DFT results

Ti3Al (10-10) on top of NbP (001) by r²SCAN+rVV10 -> shortest film–substrate distance 2.51 Å
TaMoN (001) on top of PbPo (100) by r²SCAN+rVV10 -> shortest film–substrate distance 3.16 Å, interface dipole (ID) -1.11 eV
VN (100) on top of Mg2Ge (110) by r²SCAN+rVV10 -> shortest film–substrate distance 2.19 Å, interface dipole (ID) -0.25 eV
MgGeP2 (100) on top of SiO2 (110) [I-42d] by r²SCAN+rVV10 -> shortest film–substrate distance 1.66 Å